Within PET-OMat-S (machine-learned potential), VSiCSn (#25) is found to have a unit-cell volume (8 atoms) of 144.6 Å³.
Within GFN1-xTB (tight binding), Sn3Si5 (Cm) is found to have a unit-cell volume of 407.3 Å³ and a number of formula units Z of 2.